Computed values

In4GaSb5 (No. 166); MACE-MPA-0 (machine-learned potential); cell volume per atom: 28 Å3/atom